DFT results

Ir3NbSi4 [R3, No. 146] by PBEsol+DMFT => electronic heat capacity coefficient γ 8.464 mJ/(mol K²)
Cr3Si-type SnMo3, under biaxial strain of +1.6% in the (110) plane, other dimensions fixed by PBEsol+DMFT => electronic heat capacity coefficient γ 6.796 mJ/(mol K²)
RbCrP2O8 [P-3, No. 147] by r2SCAN+U => energy above hull 112 meV/atom, states at Fermi level 0.24 per eV per atom, unenhanced Sommerfeld coefficient 6.7 mJ/(mol K²), density 3.20 g/cm³
AgNi2S4 [P2/m, No. 10] by PBEsol+DMFT => electronic heat capacity coefficient γ 4.011 mJ/(mol K²)